Calculated properties

Crystal, Space group, Theory, Spectral extent of optical hyperbolicity [eV], Mean imaginary part of the interband dielectric function from 800 to 2500 nm
La2Pd2SnP, P-6m2, r2SCAN meta-GGA, 0.19, 22
HfZrAu2Ge4, P4mm, r2SCAN meta-GGA, 0.00, 45